Q: What does HSE give for monoclinic HfMo2O8 (C2/c)?
A: The lattice thermal conductivity along the most conductive direction at 300 K from the Boltzmann transport equation with HSE06 is 3.03 W/(m K).